First-principles data

Within r²SCAN, rhombohedral TaBa3NaO6 (R-3c, No. 167) is found to have a dimensionless Fröhlich coupling strength for electrons of 3.22, an electron polaron binding energy of 202 meV, a conduction-band polaron mass of 2.1 m_0, a Fröhlich coupling constant α for holes of 6.92 and an averaged LO-phonon energy E_LO of 60 meV. Within r2SCAN+rVV10 and r2SCAN, alpha-SeO2 is found to have a dimensionless Fröhlich coupling strength for electrons of 1.83, an electron polaron binding energy of 123 meV, a conduction-band polaron mass of 1.0 m_0, a Fröhlich coupling constant α for holes of 2.75, a hole polaron binding energy of 188 meV and a polaron mass for holes of 2.9 m_0. Sr3SiO5 (I4/mcm) was studied in r²SCAN, where its dimensionless Fröhlich coupling strength for electrons equals 2.80, its electron polaron binding energy equals 144 meV, its conduction-band polaron mass equals 0.74 m_0 and its averaged LO-phonon energy E_LO equals 49 meV. Within r²SCAN, α-P3N5 (C2/c, No. 15) is found to have a dimensionless Fröhlich coupling strength for electrons of 2.11, an electron polaron binding energy of 202 meV, a Fröhlich coupling constant α for holes of 1.91, a hole polaron binding energy of 185 meV, a polaron mass for holes of 1.5 m_0 and an averaged LO-phonon energy E_LO of 96 meV. Within r²SCAN, orthorhombic TiSc2O5 (Cmc21, No. 36) is found to have a dimensionless Fröhlich coupling strength for electrons of 4.78, an electron polaron binding energy of 435 meV, a Fröhlich coupling constant α for holes of 3.15, a hole polaron binding energy of 278 meV and an averaged LO-phonon energy E_LO of 84 meV. rhombohedral NH4Be2BO3F2 (R3, No. 146) was studied in r2SCAN+rVV10 and r2SCAN, where its dimensionless Fröhlich coupling strength for electrons equals 2.68, its electron polaron binding energy equals 223 meV, its conduction-band polaron mass equals 0.99 m_0 and its averaged LO-phonon energy E_LO equals 80 meV. Within r²SCAN, rhombohedral AgYO2 (R-3m, No. 166) is found to have a dimensionless Fröhlich coupling strength for electrons of 1.45, an electron polaron binding energy of 89 meV, a conduction-band polaron mass of 0.83 m_0 and an averaged LO-phonon energy E_LO of 60 meV. monoclinic CdK2P2O7 (C2/c, No. 15) was studied in r²SCAN, where its dimensionless Fröhlich coupling strength for electrons equals 3.39, its electron polaron binding energy equals 161 meV, its conduction-band polaron mass equals 1.1 m_0, its Fröhlich coupling constant α for holes equals 7.44 and its averaged LO-phonon energy E_LO equals 45 meV. monoclinic Na2CS3 (C2/c, No. 15) was studied in r²SCAN, where its dimensionless Fröhlich coupling strength for electrons equals 3.63, its electron polaron binding energy equals 92 meV, its conduction-band polaron mass equals 2.2 m_0 and its averaged LO-phonon energy E_LO equals 24 meV. nitratine (NaNO3) (R-3c) was studied in r²SCAN, where its dimensionless Fröhlich coupling strength for electrons equals 10.6, its Fröhlich coupling constant α for holes equals 22.3 and its averaged LO-phonon energy E_LO equals 33 meV. rhombohedral RhAl3S6 (R-3, No. 148) was studied in r²SCAN, where its dimensionless Fröhlich coupling strength for electrons equals 0.623, its electron polaron binding energy equals 29 meV, its conduction-band polaron mass equals 0.84 m_0, its Fröhlich coupling constant α for holes equals 1.10, its hole polaron binding energy equals 52 meV and its averaged LO-phonon energy E_LO equals 46 meV. Within r²SCAN, rhombohedral In2AgF7 (R-3m, No. 166) is found to have a dimensionless Fröhlich coupling strength for electrons of 3.07, an electron polaron binding energy of 142 meV, a conduction-band polaron mass of 0.81 m_0 and an averaged LO-phonon energy E_LO of 44 meV. triclinic TeSO5 (P-1, No. 2) was studied in r2SCAN+rVV10 and r2SCAN, where its dimensionless Fröhlich coupling strength for electrons equals 7.90 and its averaged LO-phonon energy E_LO equals 53 meV. Within r²SCAN, orthorhombic Tb3SbO7 (Cmcm, No. 63) is found to have a dimensionless Fröhlich coupling strength for electrons of 2.80, an electron polaron binding energy of 142 meV, a conduction-band polaron mass of 0.95 m_0, a Fröhlich coupling constant α for holes of 4.84, a hole polaron binding energy of 262 meV and an averaged LO-phonon energy E_LO of 49 meV. Within r²SCAN, tetragonal MgAg2GeO4 (I-4, No. 82) is found to have a dimensionless Fröhlich coupling strength for electrons of 1.52, an electron polaron binding energy of 63 meV, a conduction-band polaron mass of 0.41 m_0, a Fröhlich coupling constant α for holes of 5.74 and an averaged LO-phonon energy E_LO of 41 meV. Within r²SCAN, orthorhombic Sn2Zn3O7 (Cmc21, No. 36) is found to have a dimensionless Fröhlich coupling strength for electrons of 1.91, an electron polaron binding energy of 76 meV, a conduction-band polaron mass of 0.30 m_0, a Fröhlich coupling constant α for holes of 6.69 and an averaged LO-phonon energy E_LO of 39 meV.